Computed values

lithium triniobate (space group P2<sub>1</sub>/c, no. 14) was studied in r2SCAN meta-GGA, where its elastic constant (C46) equals -5.1 GPa. Within r2SCAN meta-GGA, gamma-sodium fluoroberyllate (space group Pnma, no. 62) is found to have an elastic constant (C44) of 29.8 GPa, an elastic constant (C55) of 27.8 GPa and an elastic constant (C66) of 20.5 GPa. C<sub>4</sub>H<sub>8</sub>Br<sub>4</sub>STe (space group P-1, no. 2) was studied in r2SCAN+rVV10, where its elastic constant (C24) equals -0.6 GPa, its elastic constant (C25) equals -1.0 GPa, its elastic constant (C26) equals 2.1 GPa, its elastic constant (C34) equals 3.3 GPa, its elastic constant (C35) equals -0.9 GPa and its elastic constant (C36) equals 0.4 GPa. Within r2SCAN+rVV10, C<sub>20</sub>H<sub>26</sub>MnN<sub>4</sub>O<sub>12</sub>S<sub>2</sub> (space group P-1, no. 2) is found to have an elastic constant (C24) of -2.3 GPa, an elastic constant (C25) of -5.5 GPa, an elastic constant (C26) of 1.4 GPa, an elastic constant (C34) of -13.9 GPa, an elastic constant (C35) of -5.0 GPa and an elastic constant (C36) of 8.5 GPa. rubidium triiodide (space group Pnma, no. 62) was studied in r2SCAN+rVV10, where its elastic constant (C11) equals 20.3 GPa, its elastic constant (C12) equals 6.7 GPa, its elastic constant (C13) equals 11.1 GPa, its elastic constant (C22) equals 18.6 GPa, its elastic constant (C23) equals 7.5 GPa and its elastic constant (C33) equals 16.5 GPa. ordered Mg<sub>0.5</sub>Hg<sub>0.5</sub>Se (space group C2/m, no. 12) was studied in r2SCAN+rVV10, where its elastic constant (C11) equals 66.2 GPa, its elastic constant (C12) equals 20.7 GPa, its elastic constant (C13) equals 38.5 GPa, its elastic constant (C22) equals 74.5 GPa, its elastic constant (C23) equals 15.3 GPa and its elastic constant (C33) equals 95.1 GPa. Ti<sub>3</sub>V<sub>3</sub>Pt<sub>2</sub> (space group Pmm2, no. 25) was studied in r2SCAN meta-GGA, where its elastic constant (C11) equals 356 GPa, its elastic constant (C12) equals 109 GPa, its elastic constant (C13) equals 122 GPa, its elastic constant (C22) equals 345 GPa, its elastic constant (C23) equals 100 GPa and its elastic constant (C33) equals 316 GPa. Sr<sub>6</sub>MgW<sub>4</sub>O<sub>18</sub> (space group P1, no. 1) was studied in r2SCAN+U, where its elastic constant (C44) equals 40.7 GPa, its elastic constant (C55) equals 48.2 GPa, its elastic constant (C66) equals 39.2 GPa, its elastic constant (C14) equals -8.2 GPa, its elastic constant (C15) equals -5.9 GPa and its elastic constant (C16) equals 17.2 GPa. Within r2SCAN meta-GGA, LaNiZn2 (space group Cmcm) is found to have an elastic constant (C11) of 127 GPa, an elastic constant (C12) of 54.6 GPa, an elastic constant (C13) of 89.0 GPa, an elastic constant (C22) of 108 GPa, an elastic constant (C23) of 49.3 GPa and an elastic constant (C33) of 103 GPa. Within r2SCAN meta-GGA, HfNiAuAl (space group P-3m1, no. 164) is found to have an elastic constant (C11) of 273 GPa, an elastic constant (C12) of 115 GPa, an elastic constant (C13) of 102 GPa, an elastic constant (C33) of 258 GPa, an elastic constant (C44) of 72.0 GPa and an elastic constant (C14) of -21.4 GPa. CaRhF<sub>6</sub> (space group R-3, no. 148) was studied in r2SCAN meta-GGA, where its elastic constant (C11) equals 29.2 GPa, its elastic constant (C12) equals -0.9 GPa, its elastic constant (C13) equals 16.7 GPa, its elastic constant (C33) equals 49.5 GPa, its elastic constant (C44) equals 28.8 GPa and its elastic constant (C14) equals -13.9 GPa. Within r2SCAN+rVV10 and r2SCAN, KAs (space group P2<sub>1</sub>2<sub>1</sub>2<sub>1</sub>, no. 19) is found to have an elastic constant (C44) of 6.9 GPa, an elastic constant (C55) of 15.4 GPa and an elastic constant (C66) of 5.0 GPa.